Simulation summary

According to DFT-r2SCAN, BaPt2B2C in I4/mmm has a heat of formation of -0.44 eV per atom.
According to DFT-r2SCAN, Na2SiN2 in Pbcn, #60 has a heat of formation of -0.78 eV per atom.
At the DFT-r2SCAN level, La3WN5 in I4/mcm shows a heat of formation of -1.44 eV per atom.
According to r2SCAN+rVV10, PbNa2Cl4 in P4/mmm, #123 has a heat of formation of -1.75 eV per atom.
According to DFT-PBE, Yb2Pt in Fddd has a heat of formation of -0.79 eV per atom.
At the r2SCAN+rVV10 level, MoP3S2 in P-3m1, #164 shows a heat of formation of -0.47 eV per atom.
At the DFT-r2SCAN level, NiDy2Si2 in Immm, #71 shows a heat of formation of -0.81 eV per atom.
At the DFT-r2SCAN level, WTl2O3F2 in Pmm2, #25 shows a heat of formation of -2.12 eV per atom.
At the DFT-r2SCAN level, KPt5C11N11 in C2, #5 shows a heat of formation of 0.12 eV per atom.
At the DFT-PBEsol level, Tl10Cd2Cs5 in C2/m, #12 shows a heat of formation of -0.14 eV per atom.
According to DFT-r2SCAN, Pd2LiH2 in Immm, #71 has a heat of formation of -0.25 eV per atom.
At the r2SCAN+rVV10 level, SnGeTe2 in R3m, #160 shows a heat of formation of -0.15 eV per atom.